BaSn$_2$O$_2$(OH)$_2$ (space group P2$_1$/m), small electron polaron by r2SCAN+rVV10 (remark: no self-trapped carrier was found) -> self-trapping energy 0.00 eV